Hg2SeS (C2/m) by DFT-PBEsol → unit cell volume (16 atoms) 366.0 Å³, volume per atom 22.88 Å³
LiB5CH5 (P-1) by DFT-r2SCAN → conventional cell volume (Z = 2) 247.0 Å³
BaCd$_{2}$Te$_{3}$ (Pmn2$_{1}$) by r2SCAN+rVV10 → volume of the conventional unit cell 454.1 Å³, number of formula units Z 2
CrPd$_{3}$Pt (Cm) by DFT-PBEsol → volume of the unit cell (Z = 2) 143.2 Å³, volume per atom 14.32 Å³
OTeTh (P4/nmm) by r2SCANh → volume of the conventional unit cell (Z = 2) 146.0 Å³
Al$_{3}$Cu$_{2}$ (P$\bar{3}$m1) by DFT-r2SCAN → cell volume V (5 atoms) 72.70 Å³, volume per atom 14.54 Å³
V2RhPt5 (Pbam) by DFT-r2SCAN → volume of the conventional unit cell (Z = 2) 233.1 Å³
C$_{2}$Ge$_{2}$Si$_{5}$Sn (R3m) by DFT-HSE06 → unit cell volume (hexagonal axes) 523.9 Å³, number of atoms in the cell 30
CaNiSi$_{2}$ (R3m) by DFT-r2SCAN → unit cell volume (hexagonal axes, 12 atoms) 213.1 Å³, volume per atom 17.75 Å³
BaK$_{5}$P$_{4}$Ta (Cc) by DFT-HSE06 → volume of the conventional unit cell (44 atoms) 1428 Å³
CuIn2AsTe2 (I-4m2, No. 119) by DFT-HSE06 → volume of the conventional unit cell (12 atoms) 358.3 Å³
GeO$_{4}$Si (P2) by DFT-PBE → conventional cell volume 248.7 Å³, number of atoms in the cell 18, volume per atom 13.82 Å³
HfAs2O7 (P21/c) by DFT-r2SCAN → conventional cell volume 625.2 Å³, number of formula units Z 4, volume per atom 15.63 Å³
Ga4P3N (P-43m) by GFN1-xTB (tight binding) → unit-cell volume 160.8 Å³, number of formula units Z 1
Ba$_{2}$O$_{6}$SnZr (Fm$\bar{3}$m) by DFT (LDA) → volume of the unit cell 562.5 Å³, number of formula units Z 4
STe$_{5}$W$_{3}$ (Cm) by optB88-vdW → unit-cell volume 468.5 Å³, number of atoms in the cell 18
Ag2PbGaF8 (P2/m) by DFT-r2SCAN → unit-cell volume (12 atoms) 173.2 Å³
K$_{2}$Se$_{5}$Sn$_{2}$ (C2/c) by PET-OMat-S (machine-learned potential) → volume of the unit cell 1149 Å³, number of atoms in the cell 36
Hf3ZrNi4Ga2Bi2 (C2) by DFT-PBEsol → volume of the unit cell 431.6 Å³, number of formula units Z 2
NbSiC2 (P-4m2) by DFT-r2SCAN → unit cell volume (4 atoms) 49.44 Å³
Co2STe (P-4m2) by DFT-HSE06 → unit cell volume 69.02 Å³, number of formula units Z 1
BV (Pnma) by r2SCAN+SOC → unit-cell volume (Z = 4) 71.96 Å³
Ba2Ta2O7 (Cmcm) by DFT-r2SCAN → volume of the conventional unit cell 650.8 Å³, number of atoms in the cell 44, volume per atom 14.79 Å³
Fe$_{3}$O$_{3}$(PO$_{4}$)·3H$_{2}$O (P1) by r2SCAN+U+rVV10 → volume of the unit cell 206.4 Å³, number of formula units Z 1, volume per atom 10.32 Å³